Formula & Symmetry & Case & Functional & Theoretical E_gap [eV] \\
\hline
CuAuS & Cmcm & - & hybrid DFT (HSE06) & 1.60 \\
XeF₄ & I4/m & at 8 GPa & GW (G0W0@PBEsol) & 6.25 \\
Ga3Al5PAs7 & Pm & - & HSEsol & 1.84 \\
BaSrSiO₄ & P2₁/c & - & hybrid DFT (HSE06) & 6.57 \\
CaLaSi₂ & Amm2 & - & hybrid DFT (HSE06) & 0.00 \\
LiScO2 & I41/amd & - & GW (G0W0@r2SCAN) & 6.78 \\
Na2CePuBr8 & P2/m & - & hybrid DFT (HSE06) & 3.47 \\
NaLuFeO3 & Cmcm & - & r2SCAN+U & 1.85 \\